DFT results

ZnHfN (space group P4/nmm) by r2SCAN => unit cell volume 969.5 Å³, number of formula units Z 26